DFT results

When CrRuP2 (Cmc2_1, no. 36) is calculated with DFT (r2SCAN), the unit-cell volume is 431.4 Å³ and the number of atoms in the cell is 32.
When orthorhombic PtGe is calculated with DFT (LDA), the unit-cell volume is 127.5 Å³ and the number of formula units Z is 4.
When CaAg2Sc2V2SiO12 (I4_1/acd, no. 142) is calculated with DFT (r2SCAN), the unit-cell volume (Z = 8) is 1971 Å³ and the volume per atom is 12.32 Å³.
When Y13Ag2 (P-1, no. 2) is calculated with DFT (r2SCAN), the unit-cell volume (Z = 1) is 459.9 Å³.
We ran DFT-PBE on NaMnSb (P4/nmm) and found that its unit-cell volume (Z = 2) is 144.5 Å³.
We ran HISS on NbRh5 (Cmmm, no. 65) and found that its unit-cell volume is 167.0 Å³ and its number of formula units Z is 2.
When HgZn4Se3Te2 (C2, no. 5) is calculated with Stillinger-Weber (force field), the unit-cell volume is 519.3 Å³ and the number of formula units Z is 2.
We ran PBE+D3(BJ) on Li2CdSiSe4 (I-4, no. 82) and found that its unit-cell volume is 378.8 Å³ and its number of atoms in the cell is 16.
When GaBiS (C2/m, no. 12) is calculated with r2SCAN+D3(BJ), the unit-cell volume (12 atoms) is 323.6 Å³.
When Ta5Ru (C2/m, no. 12) is calculated with BEEF-vdW, the unit-cell volume (Z = 2) is 209.6 Å³ and the volume per atom is 17.47 Å³.
When PbZnSSe (P3m1, no. 156) is calculated with DFT-PBEsol, the unit-cell volume (8 atoms) is 218.8 Å³.
When SbTe2 (P-3m1, no. 164) is calculated with r2SCAN+rVV10, the unit-cell volume is 95.40 Å³, the number of formula units Z is 1 and the volume per atom is 31.80 Å³.